DFT results

| Formula | Space group | System | Method | Remark | Result |
|---|---|---|---|---|---|
| spinel ZnIn2O4 | Fd-3m | - | DFT-r2SCAN | - | (Vxx − Vyy)/Vzz at the O site 0.00; magnitude of the O quadrupole coupling constant 2.18 MHz; highest O NQR frequency 0.655 MHz |
| orthorhombic Al2O3 | Pbca | - | DFT-r2SCAN | - | constant-volume specific heat (Cv, 298 K) 0.773 kJ/(kg K) |
| monoclinic Cs2OsO2Cl4 | C2/m | - | BEEF-vdW | - | calculated direct band gap 1.720 eV |
| tetragonal Zr4RuCu3 | P4/mmm | - | DFT-r2SCAN | - | ρ × λ (worst axis) 11.7 ×10⁻¹⁶ Ω m² |
| 3C-SiC | F-43m | +1% biaxial strain in the (111) plane, other dimensions held | MACE-MPA-0 (machine-learned potential) | - | lowest zone-center optical phonon frequency (negative if imaginary) 725.8 cm⁻¹ |
| tetragonal AgGaSnTe4 | I-4 | - | DFT-HSE06 | - | calculated energy gap 1.2 eV |
| orthorhombic KBePO4 | Pna21 | 300 K | DFT-r2SCAN | - | cubic anharmonic force as a percentage of the harmonic force at classical thermal displacements 15 |
| Ba2Si3O8 | P21 | at 600 K | DFT-r2SCAN | - | phonon frequency at 50% of cumulative κ_lat (grain size 100 nm) 55 cm⁻¹; phonon frequency at 90% of cumulative κ_lat (grain size 100 nm) 629 cm⁻¹ |
| Ga4NPAs2 | P-4m2 | - | DFT-r2SCAN | - | median photon energy hν for optical transitions 4.638 eV |
| orthorhombic NaCdAs | Pnma | - | r2SCAN + spin-orbit coupling | The undoped crystal's own electrons and holes change the coefficient by 10 μV/K or more up to 10¹⁹ per cm³ at 300 K, up to 10¹⁹ at 600 K and up to 10²⁰ at 900 K, and the second set's often at heavier doping and lower temperature too. Those values, of which some even have their sign reversed, hang on the gap, and on giving electrons and holes the same relaxation time. r2SCAN can close a real gap. HSE06 gives these bands a gap of 0.14 eV | σ/τ (undoped, 600 K) 1.0 ×10¹⁸ per Ω m s; σ/τ (undoped, 900 K) 2.0 ×10¹⁸ per Ω m s |
| C5FeO5 | C2/c | at 4.5 GPa | HSE06+BSE | - | energy of the lowest optically active exciton 2.841 eV |
| orthorhombic Sr2InGaS5 | Cmc21 | - | DFT-r2SCAN | - | elastic tensor component C11 120 GPa; elastic tensor component C12 39.5 GPa; elastic tensor component C13 27.3 GPa; elastic tensor component C22 51.1 GPa; elastic tensor component C23 46.9 GPa; elastic tensor component C33 70.2 GPa |
| orthorhombic YIrZn | Cmcm | cobalt atom occupying an iridium lattice site, on 1 of 12 sublattice sites | DFT-r2SCAN | - | a-axis lattice constant 4.121 Å; b 9.860 Å; c lattice constant 5.533 Å; mean dopant–neighbour distance over the 11 closest atoms 2.847 Å; relative variation of the volume per atom -0.595 % |
| Hf(0001)/Sr-terminated SrHfO3(101) (orthorhombic perovskite type) | - | - | r2SCAN+rVV10 | this method failed a lab check: a work of adhesion's change between two substrates | work of separation (WoS) 1.39 J/m^2; metal–substrate work of adhesion Wa (not exceeding 2σ_metal) 1.39 J/m^2; equilibrium wetting angle θeq 111 degrees |
| rhombohedral KNa2LaI6 | R3 | +1% equibiaxial strain in (0001) | DFT-r2SCAN | - | low-frequency dielectric constant 7 |
| RuB2(110) [Pmmn] contact on CuGaSe2(110) [I-42d] | - | - | r2SCAN+rVV10 with HSE06 band edges | this method failed a lab check: a barrier's change between two metals on one substrate | electron injection barrier 0.298 eV; hole injection barrier 1.07 eV |
| triclinic C15H10BF2NO | P-1 | - | r2SCAN+rVV10 shifted to the HSE06 gap | - | long-wavelength limit of the optical refractive index n∞ 1.95; high-frequency relative permittivity 3.80; n at 589 nm 2.09; double refraction at long wavelengths 0.741; refractive-index anisotropy at 589 nm 0.968; Abbe number Vd 6.6 |
| HoMg(110) [Pm-3m] contact on Ba2ZnSb2(010) [Ibam] | - | - | r2SCAN+rVV10 with HSE06 band edges | this method failed a lab check: a barrier's change between two metals on one substrate; 4f levels left out | electron injection barrier 0.133 eV; hole injection barrier 0.482 eV |
| orthorhombic NaAuO2 | Cmcm | hole-type charge carriers | r2SCAN + spin-orbit coupling | - | highest power factor normalised by the relaxation time at 300 K 14 ×10¹⁰ W/(m K² s); highest power factor normalised by the relaxation time at 600 K 35 ×10¹⁰ W/(m K² s); highest power factor normalised by the relaxation time at 900 K 51 ×10¹⁰ W/(m K² s) |
| monoclinic PbAtBr2 | C2/m | - | r2SCAN+rVV10 | - | b-axis hole mass mh,b 0.51 m_0; mh* at 25° from [101] 14 m_0 |
| NbNi5 | F-43m | - | DFT-r2SCAN | - | elastic tensor component C11 365 GPa; elastic tensor component C12 161 GPa; elastic tensor component C44 120 GPa |
| V5MoAl2 | P-4m2 | - | DFT-r2SCAN | - | plasma energy 2.83 eV; root mean square (RMS) electron velocity on the Fermi surface 2.24 ×10⁵ m/s; interconnect figure of merit ρλ 14.5 ×10⁻¹⁶ Ω m²; minimum plasma frequency 2.60 eV; ωp,max 2.95 eV; ρλ along the most favorable axis 13.8 ×10⁻¹⁶ Ω m² |
| tetragonal VWGe | P4/nmm | - | PET-OMat-S (machine-learned potential) | - | C11 146.2 GPa; C12 254.5 GPa; C13 118.0 GPa; C33 337.4 GPa; C44 49.98 GPa |
| single-layer PtTe2/Pt(111) interface | - | - | r2SCAN+rVV10 with HSE06 band edges | this method failed a lab check: a barrier's change between two contacts, against spectra | electron injection barrier 0.994 eV; hole injection barrier -0.343 eV |